Simulation summary

- CaAl2O4 (P21/m): r²SCAN hole self-trapping energy 0.69 eV, self-trapped hole level depth 2.29 eV
- CsAsF₆ (R-3): r²SCAN hole self-trapping energy 1.56 eV, self-trapped hole level depth 3.91 eV
- alpha-BiB₃O₆ (C2): r²SCAN hole self-trapping energy 0.52 eV, self-trapped hole level depth 2.01 eV